DFT results

DFT (r2SCAN) gives LaYGe (I4/mmm) a ρλ along the worst axis of 116 ×10⁻¹⁶ Ω m² and a degree of transport spin polarisation of 46 %.